hexagonal ZrAuGa (No. 187) / r2SCAN+SOC / unit cell volume 110.6 Å³ / number of atoms in the cell 6
monoclinic InAlO3 (No. 9) / MACE-MPA-0 (machine-learned potential) / unit cell volume 310.6 Å³ / number of atoms in the cell 20 / volume per atom 15.53 Å³
orthorhombic Ra(OH)2·3H2O (No. 62) / r2SCAN+rVV10 / unit cell volume (56 atoms) 520.8 Å³
cubic HfNbV4 (No. 216) / HSE / unit cell volume 368.2 Å³ / number of formula units Z 4
tetragonal ordered In0.4Al0.6As0.6Sb0.4 (No. 119) / GGA-PBEsol / unit cell volume 547.2 Å³ / number of atoms in the cell 20
monoclinic Ag2CrInO4 (No. 12) / GGA-PBEsol (remark: not the ground state) / unit cell volume (16 atoms) 209.5 Å³
zinc blende GaSb / r²SCAN / unit cell volume 230.8 Å³ / number of atoms in the cell 8
trigonal KAlO2 (No. 164) / MS2 / unit cell volume 45.06 Å³ / number of formula units Z 1
MnP-type PtGe (Pnma) / vdW-DF2 / unit cell volume (8 atoms) 153.8 Å³ / volume per atom 19.22 Å³
tetragonal PtCo2PdNi4 (No. 115) / r²SCAN / unit cell volume (8 atoms) 95.21 Å³ / volume per atom 11.90 Å³
tetragonal SrFeCO2 (No. 123) / GGA-PBE / unit cell volume 60.21 Å³ / number of formula units Z 1
cubic Ca2PtPd (No. 225) / r²SCAN / unit cell volume 338.1 Å³ / number of formula units Z 4
ScInSSe (R3m) / optB88-vdW / unit cell volume (hexagonal axes) 296.5 Å³ / number of formula units Z 3 / volume per atom 24.71 Å³
inverse spinel MgGa2O4 (No. 74) / GGA-PBEsol / unit cell volume (Z = 4) 284.6 Å³
hexagonal KLaS2 (No. 194) / r²SCAN / unit cell volume 234.3 Å³ / number of atoms in the cell 8 / volume per atom 29.29 Å³
monoclinic WMoS4 (No. 8) / PBE+D3(BJ) / unit cell volume 207.2 Å³ / number of formula units Z 2
fcc Ir (No. 225) / GFN1-xTB (tight binding) / unit cell volume 61.02 Å³ / number of atoms in the cell 4
Ti3Ga3Al2 (Pmmm) / r2SCAN+SOC / unit cell volume 124.5 Å³ / number of atoms in the cell 8
Tl2CdPbS4 (P4/nbm) / SevenNet-0 (machine-learned potential) / unit cell volume 425.8 Å³ / number of formula units Z 2 / volume per atom 26.61 Å³
thortveitite (Sc2Si2O7) / PET-OMat-S (machine-learned potential) / unit cell volume 260.3 Å³ / number of atoms in the cell 22
orthorhombic TiRuO4 (No. 65) / r²SCAN / unit cell volume (Z = 2) 126.6 Å³
orthorhombic GaIr3Se5 (No. 31) / r2SCAN+rVV10 / unit cell volume (Z = 2) 334.6 Å³
orthorhombic Ti2MoB4 (No. 44) / r²SCAN / unit cell volume (14 atoms) 133.1 Å³
rhombohedral ZnBeSiO4 (No. 146) / HSE / unit cell volume (hexagonal axes) 1319 Å³ / number of atoms in the cell 126